{"compound": "Ti3NbAl4", "space_group": "Pm", "method": "HSE06", "average DOS within approximately ±0.4 eV of the Fermi level [states/eV per atom]": 0.412, "VRH shear modulus G [GPa]": 80.11, "Hill Young's modulus EH [GPa]": 200.5, "highest phonon frequency at q = 0 for the cell used in the calculation [cm⁻¹]": 376.3, "ΔH_mix relative to TiAl (Pnma) and NbAl (Pnma) [meV/atom]": -11.86, "VRH Poisson's ratio": 0.251}
{"compound": "Zr2AgCu", "space_group": "P4mm", "method": "rev-vdW-DF2", "average DOS within approximately ±0.4 eV of the Fermi level [states/eV per atom]": 0.570}
{"compound": "intermetallic Ba3Mg2ZnCu6", "space_group": "C2/m", "method": "HSEsol", "average DOS within approximately ±0.4 eV of the Fermi level [states/eV per atom]": 0.434}
{"compound": "Ba2CrWNi2As4", "space_group": "C222", "system": "1 + 1 superlattice", "method": "LDA", "average DOS within approximately ±0.4 eV of the Fermi level [states/eV per atom]": 0.636, "spin polarization ratio near the Fermi energy [%]": 11.05, "highest spin moment of any atom [Bohr magnetons]": 2.833}